Computed values

Bi2MgCrO6 (P-1) by r2SCAN+U → number of electrons in occupied 6s states per Bi atom 1.8, mean energy of the filled bismuth 6s states measured from the Fermi level -9.15 eV, number of electrons in occupied 6p states per Bi atom 1.3, mean energy of the filled bismuth 6p states measured from the Fermi level -4.51 eV, number of electrons in occupied 3d states per Cr atom 3.9, mean energy of the filled chromium 3d states measured from the Fermi level -3.44 eV
CmAlH6 (R-3m) by DFT-r2SCAN → minimum aluminum–hydrogen bond distance d_min 1.72 Å, nearest-neighbour distance d(Cm–H) 2.34 Å
Ru3Co3Ge2Si (P-62m, hexagonal) by optPBE-vdW (remark: doubtful: the cell and its end members may not have kept one structure) → alloy formation enthalpy from the P-62m parent compounds Ru6Ge2Si and Co6Ge2Si 5.842 meV per atom
MnCu2GeS4 (Pmn2_1, orthorhombic) by DFT-r2SCAN → a-axis hole mass mh,a 0.87 m_e, hole mass along the b-axis 2.5 m_e, hole eff. mass (c direction) 2.7 m_e
Ca2PtCu2 (Immm) by DFT-r2SCAN → Fermi-level DOS projected onto Ca 3d orbitals (per eV per Ca atom) 0.39, Fermi-level DOS projected onto Pt 5d orbitals (per eV per Pt atom) 0.22, Fermi-level DOS projected onto Cu 3d orbitals (per eV per Cu atom) 0.088
Mn2WSi (Fm-3m, cubic) by DFT-PBEsol → lowest optical phonon frequency at Γ (imaginary shown as negative) 196.1 cm^-1
half-Heusler ZrFeTe, mobile electrons by r2SCAN+SOC (remark: The undoped crystal's own electrons and holes change the coefficient by 10 μV/K or more up to 10¹⁸ per cm³ at 900 K, and the second set's often at heavier doping and lower temperature too. Those values hang on the gap, and on giving electrons and holes the same relaxation time. r2SCAN usually makes a gap too narrow. HSE06 gives these bands a gap of 1.77 eV) → thermoelectric power at 300 K and a carrier density of 1e+18 cm⁻³ -731 μV/K, thermoelectric power at 300 K and a carrier density of 1e+19 cm⁻³ -533 μV/K, thermoelectric power at 300 K and a carrier density of 1e+20 cm⁻³ -338 μV/K, thermoelectric power at 300 K and a carrier density of 1e+21 cm⁻³ -166 μV/K
In2Cu9Ca(1 0 0) surface (P4/mbm, tetragonal) by DFT-r2SCAN → specific surface energy 1.31 J/m^2
Pt5W (Cmmm, orthorhombic) by EAM (force field) → volume 15.5 A^3/atom
HfZrGe2O8 (I-4) by DFT-PBEsol → density 7.26 g/cc, formation energy with respect to competing phases 0 meV per atom
InPt4Pd3 (I4/mmm, tetragonal) by DFT-r2SCAN → Fermi-level DOS projected onto Pd 4d orbitals (per eV per Pd atom) 1.20, Fermi-level DOS projected onto Pt 5d orbitals (per eV per Pt atom) 1.23, Fermi-level DOS projected onto In 5s orbitals (per eV per In atom) 0.12, Fermi-level DOS projected onto In 5p orbitals (per eV per In atom) 0.11
CaBi4O9 (P2/c), electrons by r2SCAN+SOC → thermoelectric power at 600 K and a carrier density of 1e+18 cm⁻³ -636 μV/K, thermoelectric power at 600 K and a carrier density of 1e+19 cm⁻³ -438 μV/K, thermoelectric power at 600 K and a carrier density of 1e+20 cm⁻³ -248 μV/K, thermoelectric power at 600 K and a carrier density of 1e+21 cm⁻³ -99 μV/K